MgAl2SiN4 [I-42m, tetragonal], Sc substitutional on Mg (ScMg)
functional: r2SCAN with HSE06 band edges
remark: further charges may be stable
unpaired electrons (charge +1): 0.00
unpaired electrons (charge 0): 1

monoclinic HfO2, Lu substitutional on Hf adjacent to a W substitutional on Hf (LuHf–WHf)
functional: r²SCAN
transition level above valence band (+1/0): 2.47 eV
transition level above valence band (0/-1): 3.04 eV
transition level above valence band (-1/-2): 4.55 eV

zinc-blende CdS [F-43m], +0.75% shear strain between [110] and [001]
functional: GGA-PBEsol
mean electron effective mass: 0.11 m_e
experiment: unstrained CdS (P63mc): electron mass = 0.2 m_e (300 K)

NaTl [P63/mmc]
functional: r²SCAN
colour CIELAB (L*): 86
colour CIELAB (a*): -1
colour CIELAB (b*): 6
colour CIELAB (C*): 6

Ga4PAs2Sb [P-42m, tetragonal]
functional: GGA-PBEsol
formation energy: -0.25 eV/atom

TmZn [Pm-3m], (110) surface, ending in TmZn over TmZn
functional: r²SCAN
work function: 3.76 eV

TiSnF6 [C2/c, monoclinic]
functional: r2SCAN + spin-orbit coupling
valence spin splitting: 0.00 meV
valence spin splitting coefficient α: 0.00 eV Å
conduction spin splitting: 0.00 meV
conduction spin splitting coefficient α: 0.00 eV Å

Sc5Ru4Rh [P4/mmm, tetragonal]
functional: r²SCAN
unscreened plasma energy of free electrons: 6.42 eV
least unscreened plasma energy over polarisations: 5.87 eV
lowest plasmon: 11.21 eV
sunlight absorbed by an opaque piece: 40 %
daylight through a 10 nm film: 36 %
width of hyperbolic range: 0.00 eV